CrB4 (Im-3m) was studied in r²SCAN, where its unit-cell volume (Z = 2) equals 93.80 Å³ and its volume per atom equals 9.380 Å³.